First-principles data

TlLiCs2Cl6 (Fm-3m, #225), biaxially strained by +1.5% in the (001) plane by r2SCAN meta-GGA (remark: without LO-TO splitting) → maximum zone-center phonon frequency (no LO-TO splitting) 260 cm⁻¹
Ir2SrBaGe6 (Amm2, #38) by DFT (PBEsol) (remark: without LO-TO splitting) → maximum zone-center phonon frequency (no LO-TO splitting) 247 cm⁻¹